crystal & symmetry & case & functional & remark & result \\
\hline
Sc4GeCSb & Cmcm & - & DFT (r2SCAN) & - & Sc 3d orbital occupancy per atom 1.8; occupied Sc 3d band center relative to the Fermi level -2.67 eV; Ge 4s orbital occupancy per atom 1.5; occupied Ge 4s band center relative to the Fermi level -8.65 eV; Ge 4p orbital occupancy per atom 3.5; occupied Ge 4p band center relative to the Fermi level -2.32 eV \\
TiIr3Al2 & P4/mmm, #123 & - & DFT (r2SCAN) & - & unscreened free-carrier plasma energy ħω_p 5.53 eV; lowest bare plasma energy over all polarisations 5.21 eV; lowest plasmon excitation energy 7.57 eV; solar absorptance of an opaque sample 47 %; daylight transmittance of a 10 nm film 26 %; width of the hyperbolic region 0.00 eV \\
silver diphosphide (10-1) surface & P21/c, #14 & top layer Ag, then P, from the bulk band edges & hybrid DFT (HSE06) & - & E_vac − E_CBM 3.59 eV \\
La2Mg5Ag5 & Pmmm & - & DFT (r2SCAN) & - & G 25 GPa; Young's modulus (Y) 66 GPa \\
Co3Ga & Fm-3m, #225 & double counting: fixed, bands: pbesol, kelvin: 600 & PBEsol+DMFT at 600 K with a fixed double counting, paramagnetic & - & band gap of the paramagnetic state from DMFT 0.0 eV; largest screened local moment along one axis from paramagnetic DMFT 1.68 μB; largest instantaneous local magnetic moment along one axis from DMFT 1.91 μB \\
Bi2GeSe4 & R3m, #160 & - & r2SCAN + SOC & The undoped crystal's own electrons and holes change the coefficient by 10 μV/K or more up to 10¹⁹ per cm³ at 300 K, up to 10²⁰ at 600 K and up to 10²⁰ at 900 K, and the second set's often at heavier doping and lower temperature too. Those values, of which some even have their sign reversed, hang on the overlap, and on giving electrons and holes the same relaxation time. r2SCAN can close a real gap. HSE06 gives these bands a gap of 0.03 eV & undoped electrical conductivity over relaxation time along the a axis at 300 K 2.7 ×10¹⁸ per Ω m s; undoped electrical conductivity over relaxation time along the a axis at 600 K 6.4 ×10¹⁸ per Ω m s; undoped electrical conductivity over relaxation time along the a axis at 900 K 10 ×10¹⁸ per Ω m s; relaxation-time-normalized electrical conductivity of the undoped crystal parallel to the c axis at 300 K 1.2 ×10¹⁸ per Ω m s; relaxation-time-normalized electrical conductivity of the undoped crystal parallel to the c axis at 600 K 2.2 ×10¹⁸ per Ω m s; relaxation-time-normalized electrical conductivity of the undoped crystal parallel to the c axis at 900 K 3.3 ×10¹⁸ per Ω m s \\
Mg5NiAu6 & Immm, #71 & - & DFT (r2SCAN) & - & Ni 3d PDOS at EF (states/eV/Ni atom) 1.03; Au 5d PDOS at EF (states/eV/Au atom) 0.056 \\
diamond cubic Si & Fd-3m & Co on Si's site & r2SCAN with HSE06 band edges & - & spectral width of the emission at T = 300 K (h⁺ capture, initial q = -1) 0.31 eV \\